DFT results

Pd6HfLi (space group P4/mmm) | r2SCAN | bare plasma frequency ωpl 4.56 eV | vF,rms 3.75 ×10⁵ m/s | ρλ 10.9 ×10⁻¹⁶ Ω m² | minimum plasma energy ħω_p 4.33 eV | highest plasma frequency ωp in any direction 4.67 eV | figure of merit ρλ along the optimal transport axis 10.7 ×10⁻¹⁶ Ω m²
Bi4Ga2In3 (space group C2/m) | r2SCAN+rVV10 | bare plasma frequency ωpl 4.89 eV | vF,rms 7.87 ×10⁵ m/s | ρλ 17.7 ×10⁻¹⁶ Ω m² | minimum plasma energy ħω_p 4.10 eV | highest plasma frequency ωp in any direction 5.45 eV | figure of merit ρλ along the optimal transport axis 14.3 ×10⁻¹⁶ Ω m²
SnGa6Zn3 (space group Cmc2_1) | r2SCAN | bare plasma frequency ωpl 5.56 eV | vF,rms 8.37 ×10⁵ m/s | ρλ 14.3 ×10⁻¹⁶ Ω m² | minimum plasma energy ħω_p 4.48 eV | highest plasma frequency ωp in any direction 6.56 eV | figure of merit ρλ along the optimal transport axis 10.4 ×10⁻¹⁶ Ω m²
Tm4Ir7Ge6 (space group Im-3m) | r2SCAN | bare plasma frequency ωpl 2.63 eV | vF,rms 3.86 ×10⁵ m/s | ρλ 29.6 ×10⁻¹⁶ Ω m²